Calculated properties

Hf2In2C [R-3m] / r2SCAN / DOS at E$_F$: 0.33 per eV per atom
barium titanium selenide BaTi$_2$Se$_5$ [P2$_1$/m, no. 11] / r2SCAN / density: 5.07 g/cm^3 / formation energy ΔE$_{cp}$ relative to the most competing phases: 28 meV per atom / cohesive energy E$_c$: 4.57 eV per atom / density of states at the Fermi level: 0.29 per eV per atom
La$_6$AsP$_3$S$_2$ [C2/m, no. 12] / r2SCAN+rVV10 / real part of the relative permittivity at 633 nm: 7.6 / imaginary part of the dielectric function at 633 nm: 3.5
MoO$_3$(100)/AlSb(110) junction / r2SCAN+rVV10 with HSE06 band edges / ΔE$_v$ (film relative to the substrate): -2.09 eV / ΔE$_c$ (film relative to the substrate): -0.44 eV
barium hafnium oxide Ba$_3$Hf$_2$O$_7$ [I4/mmm, no. 139], point defect F$_\text{O}$, Wyck. 4e, frac. coords [0, 0, 0.31] / r2SCAN with HSE06 band edges / charge-state transition level (+/0) referenced to the VBM: 5.18 eV / charge-state transition level (+/0) under the CBM: 0.01 eV
chalcopyrite BeSnAs2 [I-42d], Be vacancy / r2SCAN with HSE06 band edges / charge-state transition level (2+/+) referenced to the VBM: 0.02 eV / charge-state transition level (2+/+) under the CBM: 1.31 eV / charge-state transition level (+/0) referenced to the VBM: 0.09 eV / charge-state transition level (+/0) under the CBM: 1.25 eV / charge-state transition level (0/-) referenced to the VBM: 0.32 eV / charge-state transition level (0/-) under the CBM: 1.02 eV
Sr6N2Te3 [I4/mmm], electrons / r2SCAN + SOC (remark: The undoped crystal's own electrons and holes change the coefficient by 10 μV/K or more up to 10¹⁸ per cm³ at 900 K, and the second set's often at heavier doping and lower temperature too. Those values hang on the gap, and on giving electrons and holes the same relaxation time. r2SCAN usually makes a gap too narrow. HSE06 gives these bands a gap of 1.59 eV) / peak thermoelectric power factor per relaxation time at 300 K: 5.6 ×10¹⁰ W/(m K² s) / peak thermoelectric power factor per relaxation time at 600 K: 14 ×10¹⁰ W/(m K² s) / peak thermoelectric power factor per relaxation time at 900 K: 22 ×10¹⁰ W/(m K² s)
CaO(100) covered by YPt$_2$(100) / r2SCAN+rVV10 (remark: this method failed a lab check: work of separation) / ideal work of separation: 1.11 J m-2
strontium aluminum niobium oxide Sr$_4$AlNbO$_8$ [P2$_1$/c, no. 14], point defect Ti$_\text{Nb}$ / r2SCAN with HSE06 band edges / charge-state transition level (+/-) referenced to the VBM: 1.10 eV / charge-state transition level (+/-) under the CBM: 3.50 eV
YMn₃Ni₂ [Cmmm] / r2SCAN / stiffness coefficient c$_{44}$: 63.8 GPa / stiffness coefficient c$_{55}$: 65.6 GPa / stiffness coefficient c$_{66}$: 41.7 GPa
AgNpBr5 [C2/c] / r2SCAN+U / shortest Ag–Br distance: 2.63 Å / shortest Np–Br distance: 2.73 Å
ScAlCO [P6$_3$mc, no. 186], point defect C$_\text{O}$ / r2SCAN with HSE06 band edges (remark: further charges may be stable) / emission linewidth at 300 K for electron capture by the -1 charge state: 0.42 eV